DFT results

Within r²SCAN, Pd6AgAu5 (space group P2/m, #10) is found to have an unscreened Drude plasma frequency ħω_p of 6.03 eV, an unscreened plasma energy (minimum over polarisation directions) of 5.72 eV, a position of the lowest plasmon resonance of 23.76 eV, a plasmonic figure of merit −ε′/ε″ at 633 nm of 0.45, an opaque-surface solar absorptance α_sol of 35 % and a visible light transmittance of a 10 nm film of 30 %.
Within PET-MAD-S 1.6+D3(BJ) (machine-learned potential), a nanosheet of MgTe (space group R-3m, #166) (2-layer-thick film) is found to have an energy of cleavage of 0.2 J m-2.
Within r²SCAN, a chemically disordered alloy of RhMn0.25In0.75 (space group Pm-3m, #221) is found to have an average Rh–In bond length of 2.75 Å and an average Rh–Mn bond length of 2.73 Å.
a film of rhombohedral NiS (10-11) on tetragonal MoO2 (101) was studied in r2SCAN+rVV10, where its shortest film–substrate distance equals 1.88 Å.